Computed values

| Compound | Symmetry | Theory | Result | expt. |
|---|---|---|---|---|
| TlY2Te3 | P-3m1 | r²SCAN | D_calc 6.43 g/cc; energy above the lowest-energy combination of other phases 68 meV/atom; E_coh per atom 4.20 eV atom⁻¹; electronic density of states at the Fermi level N(EF) 0.30 per eV per atom | - |
| RuTa3S6 | P6322 | r²SCAN | D_calc 8.10 g/cc; energy above the lowest-energy combination of other phases 9 meV/atom; E_coh per atom 5.93 eV atom⁻¹; electronic density of states at the Fermi level N(EF) 0.36 per eV per atom | - |
| YHfSbO6 | P-31c | PBE | D_calc 6.59 g/cc; E_coh per atom 6.23 eV atom⁻¹ | - |
| AgAu3I4 | C2/m | r²SCAN+rVV10 | D_calc 7.77 g/cc; energy above the lowest-energy combination of other phases 21 meV/atom; E_coh per atom 2.63 eV atom⁻¹ | - |
| Li2CuGaSb2 | P-4m2 | HSE06 | D_calc 5.43 g/cc; energy above the lowest-energy combination of other phases 17 meV/atom | - |
| Rb4O15 | P1 | r²SCAN | D_calc 2.78 g/cc; energy above the lowest-energy combination of other phases 132 meV/atom; E_coh per atom 2.87 eV atom⁻¹; electronic density of states at the Fermi level N(EF) 0.53 per eV per atom | - |
| RbLiZnO2 | I-4m2 | r²SCAN | D_calc 4.51 g/cc; energy above the lowest-energy combination of other phases -23 meV/atom; E_coh per atom 3.58 eV atom⁻¹ | - |
| NaBO2 | P21/c | r²SCAN | D_calc 2.48 g/cc; energy above the lowest-energy combination of other phases 35 meV/atom; E_coh per atom 5.64 eV atom⁻¹ | NaBO2 (hexagonal, R-3c): density 2.464 g/cm³ |
| (HF)2(OF2) | Cm | r²SCAN+rVV10 | D_calc 1.82 g/cc; energy above the lowest-energy combination of other phases 59 meV/atom; E_coh per atom 2.53 eV atom⁻¹ | - |
| Ni8O9 | P-31m | r²SCAN+U | D_calc 6.36 g/cc; electronic density of states at the Fermi level N(EF) 0.226 per eV per atom | - |
| C2H4N3S2Cl | P-1 | r²SCAN+D4 | D_calc 1.82 g/cc; energy above the lowest-energy combination of other phases 116 meV/atom | - |
| LiInCl2 | I4/mcm | r²SCAN+rVV10 | D_calc 3.50 g/cc; energy above the lowest-energy combination of other phases 53 meV/atom; E_coh per atom 3.24 eV atom⁻¹ | - |
| GdScBi | I4/mmm | r²SCAN | D_calc 8.18 g/cc; energy above the lowest-energy combination of other phases -27 meV/atom; E_coh per atom 4.23 eV atom⁻¹; electronic density of states at the Fermi level N(EF) 0.42 per eV per atom | - |
| Sr2Mn2O5 | Pbam | r²SCAN+U | D_calc 5.35 g/cc; energy above the lowest-energy combination of other phases -23 meV/atom | - |
| AgFeSe2 | Pna21 | r²SCAN | D_calc 5.54 g/cc; E_coh per atom 3.46 eV atom⁻¹ | - |
| Ca3Rh(CN)3 | P63/m | r²SCAN | D_calc 3.11 g/cc; energy above the lowest-energy combination of other phases 40 meV/atom; E_coh per atom 5.61 eV atom⁻¹ | - |
| Ca3Y8N9H2 | C2/m | r²SCAN+rVV10 | D_calc 4.89 g/cc; E_coh per atom 5.71 eV atom⁻¹; electronic density of states at the Fermi level N(EF) 0.207 per eV per atom | - |
| TlCuHfS3 | Cmcm | r²SCAN+rVV10 | D_calc 7.18 g/cc; energy above the lowest-energy combination of other phases -74 meV/atom; E_coh per atom 4.90 eV atom⁻¹ | - |
| NaPbBrF2 | I4mm | r²SCAN+rVV10 | D_calc 5.95 g/cc; energy above the lowest-energy combination of other phases 21 meV/atom; E_coh per atom 3.80 eV atom⁻¹ | - |
| Cs5Co2F12 | P2/m | r²SCAN+U | D_calc 4.36 g/cc | - |
| MgCN2 | R-3m | r²SCAN | D_calc 2.47 g/cc; energy above the lowest-energy combination of other phases -317 meV/atom; E_coh per atom 5.48 eV atom⁻¹ | - |
| HfCl3 | P-62m | r²SCAN+rVV10 | D_calc 4.59 g/cc | - |
| TlTmTe2 | P63/mmc | r²SCAN+rVV10 | D_calc 7.85 g/cc | TlTmTe2 (α-NaFeO2 type, R-3m): density 7.58 g/cm³ (X-ray density) |
| Ca2MgIn3 | P3m1 | PBEsol | D_calc 4.71 g/cc; electronic density of states at the Fermi level N(EF) 0.56 per eV per atom | - |